orthorhombic Sr<sub>2</sub>Bi<sub>2</sub>O<sub>5</sub> in Pnma, #62, structure relaxed at the r²SCAN level
functional: HSE06 with spin-orbit coupling
calculated band gap: 3.16 eV

monoclinic NiAsTe<sub>4</sub> in P2/m, #10
functional: r2SCAN+rVV10
wavelength (dip in reflectance): 600 nm
reflectance (dip in reflectance): 49 %

rhombohedral TiNbN<sub>2</sub> in R-3m, #166
functional: r²SCAN
volume: 10.1 Å³ per atom

tetragonal Y<sub>5</sub>Cu<sub>4</sub>Zn in P4/mmm, #123
functional: r²SCAN
wavelength (dip in reflectance): 420 nm
reflectance (dip in reflectance): 33 %

tetragonal V<sub>4</sub>MoMn<sub>5</sub> in P4/mmm, #123
functional: r²SCAN
states at the Fermi level: 0.71 per eV per atom

tetragonal Pd<sub>4</sub>Se(100)/orthorhombic CsO(011) contact
functional: r2SCAN+rVV10 with HSE06 band edges
remark: this method failed a lab check: a barrier's change between two metals on one substrate
electron barrier: 2.45 eV
hole barrier: 0.78 eV

trigonal Ba<sub>3</sub>Pb<sub>6</sub>Te<sub>2</sub>Se<sub>7</sub> in P-31m, #162
functional: r2SCAN+rVV10
shear modulus: 25 GPa
Young's modulus: 64 GPa

HfGeS4 in Cmc21
functional: r2SCAN+rVV10
mean Bader charge (Hf): 2.10 e
mean Bader charge (Ge): 0.81 e
mean Bader charge (S): -0.73 e

K2ZnP2O7 in P42/mnm
functional: r²SCAN
strongest Raman line: 1020 cm-1
strongest Raman line percent of area: 29
strongest Raman line efficiency: 28 ×10⁻⁹ per cm per sr
total Raman efficiency: 97 ×10⁻⁹ per cm per sr
mean electronic permittivity: 2.40

CoNi2Ge in P4/mmm
functional: LDA
magnetic moment: 0.17 μB per atom

FeC2O4·2H2O in C2/c
functional: r2SCAN+U+rVV10
bulk modulus: 34 GPa

orthorhombic TiSnO<sub>4</sub> in Cmmm, #65
functional: r²SCAN
calculated least direct gap: 2.21 eV
calculated band gap with spin-orbit coupling: 2.21 eV

monoclinic CsMgSbTe<sub>3</sub> in P2<sub>1</sub>/m, #11
functional: r2SCAN+rVV10
volume: 39.0 Å³ per atom

SrTeSe3 in Pnma
functional: r2SCAN+rVV10
field gradient Vzz (Sr): -3.30 ×10²¹ V/m²
field gradient's asymmetry (Sr): 0.25
quadrupole coupling size (Sr): 24.3 MHz
highest NQR line (Sr): 4.04 MHz
field gradient Vzz (Te): -27.3 ×10²¹ V/m²
field gradient's asymmetry (Te): 0.09

orthorhombic barium carbonate in Pnma, #62, (100) surface, CO<sub>3</sub>-terminated, with 2 Ba beneath, from the bulk band edges
functional: r²SCAN
surface ionization energy: 5.93 eV

monoclinic Pb<sub>3</sub>O(OH)<sub>2</sub>I<sub>2</sub> in C2/m, #12
functional: r²SCAN
vibrational free energy (50 K): 81 meV/atom
vibrational free energy (100 K): 74 meV/atom
vibrational free energy (200 K): 50 meV/atom
vibrational free energy (298 K): 17 meV/atom
vibrational free energy (600 K): -121 meV/atom
vibrational free energy (1000 K): -360 meV/atom